First-principles data

Task: estimate the r2SCAN result for Sc2GeTe (R-3m).
Answer: permittivity at 633 nm (ε1) 4.8 and permittivity at 633 nm (ε2) 14

Task: estimate the PBEsol result for K$_{2}$TlScCl$_{6}$ (#123).
Answer: formation energy -1.68 eV per atom

Q: What does r2SCAN+rVV10 give for cubic cesium lead fluoride (110)/hexagonal cadmium sulfide (11$\bar{2}$0)?
A: The work of separation is 0.47 J/m², the shortest distance across is 2.24 Å and the interface dipole is -1.49 eV.

Task: estimate the r2SCAN result for La$_{2}$PdCu$_{3}$ (#25).
Answer: lattice constant a 3.895 Å, lattice constant b 4.289 Å, lattice constant c 7.594 Å, density 7.524 g/cm³ and mean distance to the nearest neighbour 2.692 Å

Task: estimate the r2SCAN+U result for NiMn4O8 (C2/m) (at 300 K).
Answer: frequency below which heat is carried (50%) 83 cm-1 and frequency below which heat is carried (90%) 293 cm-1

Q: What does r2SCAN give for NdRu2Si2 (I4/mmm)?
A: The interband ε2 (3 eV) is 11 and the interband ε2 (5 eV) is 10.

Q: What does r2SCAN give for Na$_{2}$HPO$_{4}$·H$_{2}$O (#2) (at a temperature of 300 K)?
A: The lattice thermal conductivity (a) is 1.5 W/(m K) and the lattice thermal conductivity (b) is 2.0 W/(m K).

Task: estimate the HSE06 on a learned potential's paths result for interstitial beryllium ($\mathrm{Be_{i}}$) diffusion in B3 beryllium selenide (ion charge: 2, path: the easiest).
Answer: migration barrier 0.60 eV